DFT results

Crystal	Symmetry	Method	Result
Ti4ZrRh	P4/mmm	PBEsol	conventional cell volume (6 atoms) 100.4 Å³
Sr2AuN	R-3m	MACE-MPA-0 (machine-learned potential)	unit cell volume (hexagonal axes, Z = 3) 298.5 Å³
SrPtAl3	Fmm2	BLYP	cell volume 445.3 Å³; number of formula units Z 4
YHfPt4Zn2	P-6m2	PET-OMat-S (machine-learned potential)	unit cell volume (8 atoms) 145.1 Å³; volume per atom 18.13 Å³
CaBiS2Cl	C2/m	r2SCAN	unit cell volume (20 atoms) 534.7 Å³
Ti5NbC5	Cm	r²SCAN+rVV10	unit cell volume 247.3 Å³; number of formula units Z 2
gupeiite (Fe3Si)	-	HSEsol	volume of the conventional unit cell 183.2 Å³; number of formula units Z 4
LiMgAgSn	F-43m	PET-OMAD-S (machine-learned potential)	cell volume 292.5 Å³; number of formula units Z 4; volume per atom 18.28 Å³
Hg2Mg2STe2Se	Amm2	PBEsol	cell volume 472.0 Å³; number of formula units Z 2
CaCu2S2	P-3m1	SevenNet-0 (machine-learned potential)	unit cell volume 86.38 Å³; number of atoms in the cell 5
La3Zn2CdGa9	F222	BEEF-vdW	unit cell volume (60 atoms) 1272 Å³
CuIn17Sb6S36	Pm	HSEsol	volume of the conventional unit cell (Z = 1) 1364 Å³; volume per atom 22.74 Å³
Ti2Be2C3	P-3m1	r2SCAN	unit cell volume 182.7 Å³; number of atoms in the cell 21; volume per atom 8.700 Å³
eta-AuSn4	Ccce	r2SCAN	unit cell volume (20 atoms) 510.7 Å³
ordered In0.2Al0.8P	I-4m2	HSE06	unit-cell volume (20 atoms) 429.2 Å³; volume per atom 21.46 Å³
Cu5Hg2Al	I4/mmm	MACE-MPA-0 (machine-learned potential)	cell volume V 234.5 Å³; number of atoms in the cell 16